DFT results

K3Au3Bi2 (No. 166)
functional: r2SCAN+rVV10
modulus of rigidity (G): 11.9 GPa
Young's modulus (Y): 30.7 GPa
Poisson's ratio: 0.29
mass per unit volume: 7.78 g/cc
bulk modulus (K): 24.3 GPa
universal anisotropic index: 0.91

BaBAsO5 (No. 152)
functional: diffusion Monte Carlo on cohesion (with LDA's fixed nodes)
DMC cohesive energy: 5.56 eV/atom

La4ZnIn2 (No. 166)
functional: r²SCAN
magnetic moment per atom: 0.00 μ_B/atom

La3Co2In3 (No. 189)
functional: r²SCAN
number of 5s electrons per indium atom in filled states: 1.2
band center ε_5s − EF of occupied In states: -5.41 eV
number of 5p electrons per indium atom in filled states: 2.0
band center ε_5p − EF of occupied In states: -1.84 eV

hexagonal Gd2O2S (No. 164)
functional: HSE06
ε_inf: 4.71
index of refraction (n): 2.17
double refraction: 0.002
normal-incidence reflectivity from ε∞: 0.136
αel: 11.3 Å³ per formula unit
experiment: refractive index 2.2

TiIr2Pd (No. 123)
functional: r²SCAN
real dielectric function ε1(633 nm): 12
imaginary dielectric function ε2(633 nm): 48

Ga8As7P (No. 216), native As interstitial (As_{i})
functional: HSE06
(0/1-) level relative to the valence band maximum: 1.00 eV
(0/1-) level's depth below the conduction band minimum: 0.49 eV

amorphous Si61Sr39 oxide
functional: r2SCAN+rVV10
remark: a learned potential made the glass
Cahill-Pohl lower limit to the thermal conductivity at 300 K: 0.88 W m-1 K-1
Cahill-Pohl minimum thermal conductivity at high temperature: 0.97 W m-1 K-1
longitudinal sound velocity vl: 4.97 km/s
transverse sound velocity vt: 2.72 km/s